Simulation summary

CdIn₄P₄Se (No. 160), (0001) facet, outermost layer half a layer of Se, subsurface Cd and, on the other side, outermost layer half a layer of Se, subsurface In; r2SCAN+rVV10; average surface energy of the two slab faces 1.17 J m⁻²; directionally averaged mean tensile surface stress f 1.1 N/m
Ag₂Al₂Te₃S (No. 5), (110) facet, outermost layer S, subsurface Al and, on the other side, outermost layer Ag, subsurface Te; r2SCAN+rVV10; average surface energy of the two slab faces 0.46 J m⁻²; directionally averaged mean tensile surface stress f -0.1 N/m
Ag₂MgSnSe₄ (No. 82), (103) facet, outermost layer Se, subsurface Mg and, on the other side, outermost layer Sn, subsurface Se and Ag; r2SCAN+rVV10; average surface energy of the two slab faces 0.58 J m⁻²; directionally averaged mean tensile surface stress f 0.1 N/m
V2MnRu (P4/mmm), (001) surface, ending in V over Mn and, on the other side, ending in Ru over V; r2SCAN meta-GGA; average surface energy of the two slab faces 2.66 J m⁻²; directionally averaged mean tensile surface stress f 1.9 N/m
CsCl-type TmZn, (100) facet, outermost layer Tm, subsurface Zn and, on the other side, outermost layer Zn, subsurface Tm; r2SCAN meta-GGA; average surface energy of the two slab faces 1.51 J m⁻²; directionally averaged mean tensile surface stress f 1.1 N/m
Ca₃Ni₄Ga₄ (No. 217), (100) facet, outermost layer half a layer of Ca, subsurface 2 Ni; r2SCAN meta-GGA; average surface energy of the two slab faces 1.39 J m⁻²; directionally averaged mean tensile surface stress f 0.7 N/m
YPdSn (No. 189), (11-21) facet, outermost layer 2 Pd, subsurface 2 Y and, on the other side, outermost layer PdSn, subsurface Y; r2SCAN meta-GGA; average surface energy of the two slab faces 1.09 J m⁻²; directionally averaged mean tensile surface stress f 1.4 N/m
Ba₃Se₄I₂ (No. 15), (11-1) facet, outermost layer I, subsurface Se and, on the other side, outermost layer I, subsurface Ba; r2SCAN+rVV10; average surface energy of the two slab faces 0.38 J m⁻²; directionally averaged mean tensile surface stress f 0.4 N/m
CuMg₇O₈ (No. 123), (001) facet, outermost layer CuMgO₂, subsurface Mg₂O₂ and, on the other side, outermost layer Mg₂O₂, subsurface Mg₂O₂ and Mg₂O₂; r2SCAN meta-GGA; average surface energy of the two slab faces 1.00 J m⁻²; directionally averaged mean tensile surface stress f 4.8 N/m
Ga₄BiAs₃ (No. 215), (110) facet, outermost layer Ga, subsurface 2 As and, on the other side, outermost layer Ga₂BiAs, subsurface Ga; r2SCAN+rVV10; average surface energy of the two slab faces 0.68 J m⁻²; directionally averaged mean tensile surface stress f 0.6 N/m
AgHg₂GaS₄ (No. 121), (110) facet, outermost layer S, subsurface 2 Hg and, on the other side, outermost layer AgGaS₂, subsurface S; r2SCAN meta-GGA; average surface energy of the two slab faces 0.35 J m⁻²; directionally averaged mean tensile surface stress f 0.4 N/m
NdCu₄Al₈ (No. 139), (101) facet, outermost layer Al, subsurface Cu₂Al₂ and, on the other side, outermost layer Al, subsurface NdCu₂Al₂; r2SCAN meta-GGA; average surface energy of the two slab faces 1.22 J m⁻²; directionally averaged mean tensile surface stress f 1.6 N/m
Zr₂Co₁₂P₇ (No. 174), (11-20) facet, outermost layer Zr (out of Zr₂P), subsurface CoP and P and, on the other side, outermost layer Co, subsurface ZrP (out of Zr₂P), Co, CoP and CoP; r2SCAN meta-GGA; average surface energy of the two slab faces 2.32 J m⁻²; directionally averaged mean tensile surface stress f 0.1 N/m
Y₃MgZn₄ (No. 166), (10-11) facet, outermost layer half a layer of Zn, subsurface Mg and, on the other side, outermost layer half a layer of Zn, subsurface Y, Zn, Y, Zn and Y; r2SCAN meta-GGA; average surface energy of the two slab faces 1.31 J m⁻²; directionally averaged mean tensile surface stress f 0.8 N/m
NdCo₁₂B₆ (No. 166), (02-21) facet, outermost layer 2 Co, subsurface Co₂B and, on the other side, outermost layer Nd, subsurface 2 Co; r2SCAN meta-GGA; average surface energy of the two slab faces 2.41 J m⁻²; directionally averaged mean tensile surface stress f 2.0 N/m
CaCu5-type YCu₅, (0001) facet, outermost layer 3 Cu, subsurface YCu₂ and, on the other side, outermost layer YCu₂, subsurface 3 Cu; r2SCAN meta-GGA; average surface energy of the two slab faces 1.57 J m⁻²; directionally averaged mean tensile surface stress f 1.0 N/m
ordered Ta₀.₅Nb₂.₅C₂ (No. 12), (001) facet, outermost layer Nb, subsurface Nb and C and, on the other side, outermost layer Nb, subsurface C; r2SCAN meta-GGA; average surface energy of the two slab faces 2.87 J m⁻²; directionally averaged mean tensile surface stress f 0.9 N/m
La₂MnAgAs₂O₂ (No. 115), (001) facet, outermost layer As, subsurface MnAg and, on the other side, outermost layer La, subsurface 2 O; r2SCAN meta-GGA; average surface energy of the two slab faces 1.14 J m⁻²; directionally averaged mean tensile surface stress f -1.2 N/m
WCo₇ (No. 187), (10-10) facet, outermost layer 2 Co, subsurface WCo and, on the other side, outermost layer 2 Co, subsurface 2 Co and WCo; r2SCAN meta-GGA; average surface energy of the two slab faces 2.44 J m⁻²; directionally averaged mean tensile surface stress f 1.9 N/m
LiReO₄ (lithium perrhenate) (No. 2), (010) facet, outermost layer half a layer of O, subsurface LiO (out of Li₂ReO₂), Re, O and O and, on the other side, outermost layer O, subsurface LiReO (out of Li₂ReO₂), half a layer of O and LiO₄; r2SCAN meta-GGA; average surface energy of the two slab faces 0.19 J m⁻²; energy of filled surface states above the top of the valence band 0.22 eV; directionally averaged mean tensile surface stress f 0.3 N/m
La₂NiCuGe₄ (No. 38), (113) facet, outermost layer Cu, subsurface Ge and, on the other side, outermost layer Ni, subsurface Ge; r2SCAN meta-GGA; average surface energy of the two slab faces 1.05 J m⁻²; directionally averaged mean tensile surface stress f 1.2 N/m
MgZn3O4 (Cm), (10-1) surface, ending in MgZnO2 over Zn2O2 and, on the other side, ending in Zn2O2 over MgZnO2; r2SCAN meta-GGA; average surface energy of the two slab faces 1.21 J m⁻²; energy of filled surface states above the top of the valence band 0.36 eV; directionally averaged mean tensile surface stress f -1.3 N/m
AlNb₄Te₄Se₄ (No. 216), (100) facet, outermost layer Te₂Se, subsurface Se and, on the other side, outermost layer Te₂Se₂, subsurface Nb; r2SCAN+rVV10; average surface energy of the two slab faces 0.47 J m⁻²; directionally averaged mean tensile surface stress f 1.1 N/m
TaVW (No. 74), (011) facet, outermost layer Ta, subsurface W and, on the other side, outermost layer V₂W, subsurface Ta; r2SCAN meta-GGA; average surface energy of the two slab faces 3.50 J m⁻²; directionally averaged mean tensile surface stress f 3.8 N/m